Calculated properties

PBE0 run on beta-Ga2O3, complex of Cl at the O position and Zn at the Ga position finished: (+/2+) defect level above the top of the valence band = 0.71 eV, (0/+) defect level above the top of the valence band = 0.91 eV
DFT-HSE06 run on Al2Si2O7 [C2/c], Al on Si's site (remark: further charges may be stable) finished: (-/0) defect level above the top of the valence band = 1.54 eV, (-/0) defect level below the bottom of the conduction band = 5.65 eV
r²SCAN+rVV10 with HSE06 band edges run on ZnSnSbAs [Cc], Al at the Sn position finished: (-/0) defect level above the top of the valence band = 0.01 eV, (-/0) defect level below the bottom of the conduction band = 0.50 eV
r²SCAN with HSE06 band edges run on Cu2MgSiSeS3 [Cm], N at the Se position (remark: further charges may be stable) finished: (-/0) defect level above the top of the valence band = 0.61 eV, (-/0) defect level below the bottom of the conduction band = 2.07 eV
r²SCAN with HSE06 band edges run on MgGeN2 [I-42d], Al at the Mg position finished: (0/+) defect level above the top of the valence band = 3.91 eV, (0/+) defect level below the bottom of the conduction band = 0.05 eV
r²SCAN with HSE06 band edges run on Hf2N2Se [P63/mmc], Hf vacancy finished: (4-/3-) defect level above the top of the valence band = 0.62 eV, (4-/3-) defect level below the bottom of the conduction band = 0.85 eV
DFT-HSE06 run on Na3As [P63/mmc], Na self-interstitial finished: (0/+) defect level above the top of the valence band = 0.74 eV, (0/+) defect level below the bottom of the conduction band = 0.00 eV
r²SCAN with HSE06 band edges run on CaSc2TiO6 [R3], Li on Ca's site finished: (-/0) defect level above the top of the valence band = 1.02 eV, (-/0) defect level below the bottom of the conduction band = 4.19 eV
DD-RSH-CAM run on La2Ag2O2TeSe [P4mm], Te vacancy finished: (+/2+) defect level above the top of the valence band = 0.81 eV, (+/2+) defect level below the bottom of the conduction band = 1.55 eV, (0/+) defect level above the top of the valence band = 0.82 eV, (0/+) defect level below the bottom of the conduction band = 1.55 eV
DFT-HSE06 run on CdGaPS [R3m], S on P's site finished: (0/+) defect level above the top of the valence band = 2.11 eV, (0/+) defect level below the bottom of the conduction band = 0.02 eV
DFT-HSE06 run on cubic Mg2Ge, Ga at the Ge position finished: (-/0) defect level above the top of the valence band = 0.02 eV, (-/0) defect level below the bottom of the conduction band = 0.49 eV
r²SCAN with HSE06 band edges run on Ba2VN3 [Cmce], N vacancy, site (0, 0.1, 0.37), multiplicity 8, Wyckoff letter f (remark: further charges may be stable) finished: (+/2+) defect level above the top of the valence band = 0.95 eV, (+/2+) defect level below the bottom of the conduction band = 1.45 eV, (0/+) defect level above the top of the valence band = 2.38 eV, (0/+) defect level below the bottom of the conduction band = 0.02 eV
DFT-HSE06 run on Rb2Pt3S4 [Fmmm], N at the S position finished: (-/0) defect level above the top of the valence band = 1.11 eV, (-/0) defect level below the bottom of the conduction band = 1.25 eV
r²SCAN with HSE06 band edges run on Sc4In2O9 [P-3c1], N on O's site, site 6f at 0.31 0 0.25 (remark: further charges may be stable) finished: (2+/3+) defect level above the top of the valence band = 1.18 eV, (2+/3+) defect level below the bottom of the conduction band = 4.25 eV, (0/2+) defect level above the top of the valence band = 1.51 eV, (0/2+) defect level below the bottom of the conduction band = 3.91 eV, (-/0) defect level above the top of the valence band = 2.20 eV, (-/0) defect level below the bottom of the conduction band = 3.23 eV
DFT-r2SCAN run on zincblende InP [F-43m], complex of P on the In site and P on the In site (remark: at or just beyond a band edge in HSE06) finished: (2+/3+) defect level above the top of the valence band = -0.22 eV
r²SCAN with HSE06 band edges run on Ag4SiO4 [P42/n], Al at the Si position finished: (-/0) defect level above the top of the valence band = 0.22 eV, (-/0) defect level below the bottom of the conduction band = 1.63 eV